BaMo₀.₅Zr₀.₅O₃ (space group P4/mmm), random solid solution | r2SCAN+U | average Mo–O bond length: 2.05 Å | average Zr–O bond length: 2.09 Å
Ni₀.₇₅Mg₀.₂₅PdF₆ (space group R3̄), random solid solution | r2SCAN+U | average Ni–F bond length: 1.99 Å | average Mg–F bond length: 1.99 Å
Zr₀.₆₁₉Mo₀.₃₈₁S₂ (space group P3̄m1), random solid solution | r2SCAN+rVV10 | average Zr–S bond length: 2.55 Å | average Mo–S bond length: 2.47 Å
Pd0.492Cu0.508 (space group Fm-3m), random alloy | r²SCAN | mean separation between nearest-neighbor palladium atoms: 2.71 Å | average Pd–Cu bond length: 2.65 Å | mean separation between nearest-neighbor copper atoms: 2.63 Å